## Mg2Hg2SSe3 (No. 156)
r2SCAN+D3(BJ) results
volume of the unit cell: 212.5 Å³
number of atoms in the cell: 8
volume per atom: 26.56 Å³